Simulation summary

- Ba2CaGa2P4 [C2/m, #12]: r2SCAN+rVV10 EFG tensor eigenvalue V_zz for Ba -2.99 ×10²¹ V/m², Ba quadrupolar asymmetry parameter η_Q 0.72, modulus of the barium nuclear quadrupole coupling e²Qq/h 17.1 MHz, highest Ba NQR frequency 9.23 MHz, EFG tensor eigenvalue V_zz for Ca 4.27 ×10²¹ V/m², Ca quadrupolar asymmetry parameter η_Q 0.00
- Gd2ZrO5 [Cmcm], (100) surface, ending in Gd2ZrO5 over Gd2ZrO5: r²SCAN magnetic moment within the atomic spheres of the uppermost Gd atoms 6.81 μB
- CuMgFeF6 [P42nm]: r2SCAN+U per-atom electron population of the occupied Cu(3d) states 9.2, occupied Cu 3d band center relative to the valence band maximum -2.35 eV, per-atom electron population of the occupied Fe(3d) states 6.0, occupied Fe 3d band center relative to the valence band maximum -3.97 eV, per-atom electron population of the occupied F(2p) states 5.8, occupied F 2p band center relative to the valence band maximum -5.36 eV
- Sr2Ru2Ga2C [C2/m, #12]: r²SCAN ω_p 2.82 eV, root mean square (RMS) electron velocity on the Fermi surface 3.17 ×10⁵ m/s, ρλ 21.9 ×10⁻¹⁶ Ω m², lowest plasma frequency ω_p 1.96 eV, ω_p,max 3.49 eV, best-axis ρλ 15.7 ×10⁻¹⁶ Ω m²
- KAg2AsCl6 [R-3, #148]: r2SCAN0 theoretical band gap 5.2 eV
- BaCoInO4 [P1]: r2SCAN+U mass per unit volume 6.65 g/cm³, energy relative to the most stable decomposition products 54 meV/atom
- Sr2MgH6 [P-3m1, #164]: HSE theoretical band gap 3.7 eV
- La6MnGe2S14 [P3, #143]: r2SCAN and PBEsol+U low-frequency dielectric constant 17